Calculated properties

Task: estimate the r2SCAN+rVV10 result for the 121Sb Mössbauer effect in dysprosium antimonide (Dy₄Sb₃) (I4̄3d, no. 220).
Answer: isomer shift against InSb (Sb) 1.71 mm/s, quadrupole coupling (Sb) -3.57 mm/s, field gradient Vzz (Sb) 8.15 ×10²¹ V/m² and field gradient's asymmetry (Sb) 0.00

Task: estimate the r2SCAN result for the 121Sb Mössbauer effect in Sr₃Ga₂SbO₉ (P3̄m1, no. 164).
Answer: isomer shift against InSb (Sb) 8.92 mm/s, quadrupole coupling (Sb) 0.13 mm/s, field gradient Vzz (Sb) -0.30 ×10²¹ V/m² and field gradient's asymmetry (Sb) 0.00